Simulation summary

| Crystal | Space group | Functional | Remark | Net magnetic moment [μB/formula unit] |
|---|---|---|---|---|
| PuOs2Sn2 | I4/mmm | mBEEF | another spin order may be lower | 5.44 |
| Au1 Bi2 O6 Pd1 | P2₁/c, monoclinic | r2SCAN | - | 0.00 |
| In2 Y1 | Cmmm, orthorhombic | r2SCAN | - | 0.00 |
| Cu2 Pb1 S3 | Cc, monoclinic | HSE06 | - | 0.00 |
| Ge1 Nb2 O5 | P1, triclinic | r2SCAN | - | 0.00 |
| Pb(HCO₂)₂ | P2₁2₁2₁, orthorhombic | r²SCAN+rVV10 | - | 0.00 |
| Ge1 O4 Sn1 | P2/c, monoclinic | r2SCAN | - | 0.00 |
| Co1 Li3 O8 Ta2 | C2/m, monoclinic | r²SCAN+rVV10 | - | 0.00 |